{"compound": "rhombohedral B2CaO6Si", "space_group": "R-3, rhombohedral", "system": "Li_Ca defect", "method": "r²SCAN with HSE06 band edges", "remark": "further charges may be stable", "emission FWHM at room temperature for electron capture in charge state 0 [eV]": 0.94}
{"compound": "orthorhombic Al2Ca2Hf2O9", "space_group": "Pbcn, orthorhombic", "system": "V_O defect, 8d site (0.01, 0.23, 0.93)", "method": "r²SCAN with HSE06 band edges", "remark": "further charges may be stable", "spectral width of the emission at room temperature (h⁺ capture, initial q = 0) [eV]": 0.72}
{"compound": "zircon-type holmium arsenate", "system": "Cl_O defect", "method": "r²SCAN with HSE06 band edges", "spectral width of the emission at room temperature (h⁺ capture, initial q = -1) [eV]": 0.72}
{"compound": "tetragonal S4SeZn5", "space_group": "I-4m2, tetragonal", "system": "V_Zn defect, 4e Wyckoff site, (x, y, z) = (0, 0, 0.2)", "method": "r²SCAN with HSE06 band edges", "remark": "further charges may be stable", "emission FWHM at room temperature for electron capture in charge state -1 [eV]": 0.33}
{"compound": "hexagonal MoSe4W", "space_group": "P-6m2, hexagonal", "system": "F_Se defect, Wyckoff 2i, x = 2/3, y = 1/3, z = 0.37", "method": "r²SCAN+rVV10 with HSE06 band edges", "emission FWHM at room temperature for electron capture in charge state +1 [eV]": 0.30}
{"compound": "SrCaTeSe", "space_group": "R3m", "system": "F on Te's site", "method": "r²SCAN+rVV10 with HSE06 band edges", "spectral width of the emission at room temperature (h⁺ capture, initial q = 0) [eV]": 0.46}
{"compound": "hexagonal Ag2F6Hf", "space_group": "P-62m, hexagonal", "system": "Ta_Hf defect", "method": "r²SCAN with HSE06 band edges", "remark": "further charges may be stable", "spectral width of the emission at room temperature (h⁺ capture, initial q = 0) [eV]": 0.68}
{"compound": "orthorhombic KO5PSn", "space_group": "Pna2_1, orthorhombic", "system": "N_O defect, site 4a: 0.01 0.49 0.42", "method": "r²SCAN with HSE06 band edges", "spectral width of the emission at room temperature (h⁺ capture, initial q = -1) [eV]": 0.76}
{"compound": "M-YTaO4", "space_group": "C2/c", "system": "Ta on Y's site", "method": "r²SCAN with HSE06 band edges", "spectral width of the emission at room temperature (h⁺ capture, initial q = +1) [eV]": 0.65}
{"compound": "orthorhombic As4Ba2Sr", "space_group": "Fdd2, orthorhombic", "system": "Sn_As defect, 16b site (0.08, 0, 0.01)", "method": "r²SCAN+rVV10 with HSE06 band edges", "spectral width of the emission at room temperature (h⁺ capture, initial q = -1) [eV]": 0.23}
{"compound": "trigonal AlO3Si", "space_group": "P-31m, trigonal", "system": "V_O defect", "method": "r²SCAN with HSE06 band edges", "emission FWHM at room temperature for electron capture in charge state +1 [eV]": 0.82}
{"compound": "orthorhombic KNaS", "space_group": "Pnma, orthorhombic", "system": "N_S defect", "method": "r²SCAN with HSE06 band edges", "spectral width of the emission at room temperature (h⁺ capture, initial q = -1) [eV]": 0.44}